Simulation summary

Within r2SCAN+rVV10, P4/mmm FeNi(100) on R32 Ni3Se2(01-12) is found to have a W_sep of 3.11 J/m^2, a shortest interatomic distance across the interface of 2.41 Å and a work function of the film minus that of the substrate of -0.96 eV.
I4/mmm Sr2TiO4 (110) with a Pmmn Cu3Sn (001) overlayer was studied in r2SCAN+rVV10 (remark: this method failed a lab check: work of separation), where its W_sep equals 0.72 J/m^2.
P63/mmc MoSe2 (0001) with a R-3m Sb2Te3 (0001) overlayer, lattice match 2 was studied in r2SCAN+rVV10, where its W_sep equals 0.275 J/m^2, its shortest interatomic distance across the interface equals 3.63 Å and its dipole-induced potential shift at the interface equals -0.0360 eV.
P63/mmc BaAgSb (0001) with a P-3m1 SrMg2N2 (0001) overlayer was studied in r2SCAN+rVV10, where its W_sep equals 0.673 J/m^2, its shortest interatomic distance across the interface equals 2.51 Å and its dipole-induced potential shift at the interface equals 0.879 eV.
Fm-3m Au(111) on Fd-3m Fe3O4(111) was studied in r2SCAN+rVV10, where its W_sep equals 1.96 J/m^2, its shortest interatomic distance across the interface equals 2.60 Å and its work function of the film minus that of the substrate equals 1.53 eV.
Within r2SCAN+rVV10, F-43m AlAs (110) with a P63/m Si3N4 (10-10) overlayer is found to have a W_sep of 1.76 J/m^2, a shortest interatomic distance across the interface of 1.85 Å and a dipole-induced potential shift at the interface of 1.75 eV.
I-42d CuInS2 (101) with a R-3m CsICl2 (01-12) overlayer was studied in r2SCAN+rVV10, where its W_sep equals 0.430 J/m^2, its shortest interatomic distance across the interface equals 2.61 Å and its dipole-induced potential shift at the interface equals -0.953 eV.
F-43m AlP(100) on Pnma BaCO3(101) was studied in r2SCAN+rVV10, where its W_sep equals 1.09 J/m^2, its shortest interatomic distance across the interface equals 1.83 Å and its dipole-induced potential shift at the interface equals 2.92 eV.